Computed values

Q: What does r2SCAN+rVV10 give for the SnTi4C2Se(11-20) surface (space group P-6m2) (film 4.8 angstroms in thickness)?
A: The density of states within about 0.2 eV of the Fermi energy is 0.344 states/eV per atom.

Task: estimate the SCAN result for kotulskite (PdTe).
Answer: density of states within about 0.2 eV of the Fermi energy 0.479 states/eV per atom and Fermi velocity averaged over the Fermi surface 6.263 10⁵ m/s

Q: What does HISS give for WCo2 (space group C2/m) (at 12 GPa)?
A: The density of states within about 0.2 eV of the Fermi energy is 0.511 states/eV per atom.

Q: What does hybrid DFT (HSE06) give for Au2TeS (space group Cmc21)?
A: The density of states within about 0.2 eV of the Fermi energy is 0.191 states/eV per atom.